Simulation summary

r2SCAN run on Ru2Cu3LiO6 (C2/m) finished: mean electron effective mass = 7.60 m_e
r2SCAN+U run on TiMnCu2O6 (P-3m1) finished: volume = 12.4 Å³/atom
r2SCAN run on LaMgSi (I4/mmm) finished: field gradient Vzz (La) = 4.34 ×10²¹ V/m², field gradient's asymmetry (La) = 0.00, quadrupole coupling size (La) = 21.6 MHz, highest NQR line (La) = 4.64 MHz, field gradient Vzz (Mg) = -0.25 ×10²¹ V/m², field gradient's asymmetry (Mg) = 0.86
r2SCAN+U run on WCrGaO6 (P42nm) finished: vibrational free energy (50 K) = 75 meV/atom, vibrational free energy (100 K) = 74 meV/atom, vibrational free energy (200 K) = 67 meV/atom, vibrational free energy (298 K) = 54 meV/atom, vibrational free energy (600 K) = -21 meV/atom, vibrational free energy (1000 K) = -176 meV/atom
r2SCAN + spin-orbit coupling run on NdTe2 (P4/nmm), holes (remark: The undoped crystal's own electrons and holes change the coefficient by 10 μV/K or more up to 10²⁰ per cm³ at 300 K, up to 10²¹ at 600 K and up to 10²¹ at 900 K, and the second set's often at heavier doping and lower temperature too. Those values, of which some even have their sign reversed, hang on the overlap, and on giving electrons and holes the same relaxation time. r2SCAN can close a real gap) finished: Seebeck coefficient at 900 K (doping 1e+18 per cm³) = 1 μV/K, Seebeck coefficient at 900 K (doping 1e+19 per cm³) = 1 μV/K, Seebeck coefficient at 900 K (doping 1e+20 per cm³) = 1 μV/K, Seebeck coefficient at 900 K (doping 1e+21 per cm³) = -1 μV/K
HSE06 run on PrAlO3 (Pm-3m) (remark: 4f levels left out) finished: calculated least direct gap = 4.76 eV
r2SCAN run on Ti3CrNa4S8 (R3m) finished: nearest neighbours (Cr–S) = 2.43 Å, nearest neighbours (Ti–S) = 2.44 Å, nearest neighbours (Na–S) = 2.80 Å
r2SCAN run on SrGe3S4 (Pm) (remark: signs depend on the cell's orientation) finished: Pockels coefficient (r11) = -1.26 pm/V, Pockels coefficient (r21) = 1.19 pm/V, Pockels coefficient (r42) = -1.02 pm/V, Pockels coefficient (r13) = -0.38 pm/V
MS-B86bl run on Al2CuRu (Fm-3m) finished: formation energy = -0.48 eV/atom
r2SCAN+rVV10 run on ZrSeS (P3m1), absolute temperature 300 K finished: frequency below which heat is carried in 100 nm grains (50%) = 68 cm-1, frequency below which heat is carried in 100 nm grains (90%) = 136 cm-1
r2SCAN+rVV10 run on SbSBr (antimony sulfobromide) (Pnma) finished: largest Pockels coefficient = 0.00 pm/V, largest n3r = 0.00 pm/V, largest n3r over the permittivity along the field = 0.00 pm/V
r2SCAN run on Zr2V3Al (P63/mmc), (10-11) surface finished: surface energy = 2.04 J/m2
r2SCAN+rVV10 run on C7H3BaNO4 (C2/c) finished: electron mass (at 19° from c) = 3.5 m_e, electron mass (along b) = 9.1 m_e, electron mass (at 19° from the normal to the bc plane) = 9.7 m_e
r2SCAN run on Sn4Zn2Au (R-3m) finished: mean Bader charge (Au) = -0.97 e, mean Bader charge (Zn) = 0.13 e, mean Bader charge (Sn) = 0.18 e
LDA run on TaBiPbBaO6 (Cm) finished: hole mass (harmonic mean over directions) = 0.484 m_e
r2SCAN run on RhLa2Ge6 (P-3m1) finished: field gradient Vzz (Ge) = -7.80 ×10²¹ V/m², field gradient's asymmetry (Ge) = 0.73, quadrupole coupling size (Ge) = 37.0 MHz, highest NQR line (Ge) = 5.89 MHz